Computed values

hybrid DFT (HSE06) gives Ba2RuInO6 (Fm-3m) (remark: not the ground state) a magnetic moment of 3.0 μB per formula unit.
DFT (r2SCAN) predicts that Ru2CoPt4Cu (P4/mmm) (remark: another spin order may be lower) has a magnetic moment of 6.27 μB per formula unit.
DFT (LDA) predicts that VSnS3Se (Pm) (remark: another spin order may be lower) has a magnetic moment of 0.70 μB per formula unit.
DFT (r2SCAN) gives Co3Si (cobalt silicide) (No. 194) a magnetic moment of 3.95 μB per formula unit.
DFT (PBE) predicts that intermetallic Zr3Co8Al (No. 160) (remark: doubtful) has a magnetic moment of 5.18 μB per formula unit.
OFR2 gives intermetallic CoNi2In3 (No. 123) (remark: another spin order may be lower) a magnetic moment of 0.66 μB per formula unit.
DFT (r2SCAN) gives NiPdGe (nickel palladium germanide) (No. 129) a magnetic moment of 0.00 μB per formula unit.
AM05 predicts that intermetallic FeIn (No. 123) (remark: other calculations of this phase find no net moment) has a magnetic moment of 2.05 μB per formula unit.
DFT (r2SCAN) gives LaRhTe (lanthanum rhodium telluride) (No. 216) a magnetic moment of 0.00 μB per formula unit.
DFT (PBEsol) predicts that Sc32SiSb31 (No. 229) has a magnetic moment of 0.00 μB per formula unit.
DFT (PBEsol) predicts that intermetallic Mn3Ga (No. 194) has a magnetic moment of 3.10 μB per formula unit.
DFT (r2SCAN) gives stannite CFTS (remark: other calculations of this phase find no net moment) a magnetic moment of 3.99 μB per formula unit.
r2SCAN+U predicts that KCuPO4·H2O (P21/c) has a magnetic moment of 0.00 μB per formula unit.
r2SCAN+U gives Ti4V(PO4)6 (No. 148) a magnetic moment of 3.00 μB per formula unit.
DFT (r2SCAN) gives Ti2CrN (P63/mmc) (remark: another spin order may be lower) a magnetic moment of 2.30 μB per formula unit.
r2SCAN+U predicts that TiO2 (P-31m) has a magnetic moment of 0.00 μB per formula unit.
optB86b-vdW gives LiCaSb (lithium calcium antimonide) (No. 62) a magnetic moment of 0.00 μB per formula unit.
r2SCAN+rVV10 gives La6CN2 (No. 12) a magnetic moment of 0.93 μB per formula unit.
r2SCAN+U predicts that PrVO4 (praseodymium orthovanadate) (No. 14) (remark: 4f moments left out) has a magnetic moment of 0.00 μB per formula unit.
r2SCAN+U gives NaCoCrF6 (sodium cobalt chromium fluoride) (No. 146) a magnetic moment of 6.00 μB per formula unit.
BLYP gives intermetallic Co7Ga (No. 139) (remark: another spin order may be lower) a magnetic moment of 9.58 μB per formula unit.
DFT (PBEsol) predicts that CaY2CrO6 (R-3) (remark: another spin order may be lower) has a magnetic moment of 2.0 μB per formula unit.
DFT (r2SCAN) predicts that intermetallic SrAgAl (No. 51) has a magnetic moment of 0.00 μB per formula unit.
r2SCAN+rVV10 predicts that Sn2SiTe6 (No. 193) has a magnetic moment of 0.00 μB per formula unit.
DFT (r2SCAN) predicts that D03-ordered CrFe3 (remark: doubtful) has a magnetic moment of 5.73 μB per formula unit.
DFT (PBEsol) gives CoIr3Ge2 (cobalt iridium germanide) (No. 156) (remark: another spin order may be lower) a magnetic moment of 1.13 μB per formula unit.
r2SCAN+rVV10 predicts that K2PuHfSe4 (potassium plutonium hafnium selenide) (No. 10) has a magnetic moment of 5.75 μB per formula unit.
HISS predicts that Co2NiPd (P4/nmm) has a magnetic moment of 5.17 μB per formula unit.
r2SCANh predicts that CaSiN2 (calcium silicon nitride) (No. 64) has a magnetic moment of 0.00 μB per formula unit.
DFT (PBE) gives BaScSb (I4/mmm) a magnetic moment of 0.79 μB per formula unit.
DFT (r2SCAN) predicts that WAs2 (C2/m) has a magnetic moment of 0.00 μB per formula unit.
B3LYP gives Bi2Si2O7 (No. 12) a magnetic moment of 0.00 μB per formula unit.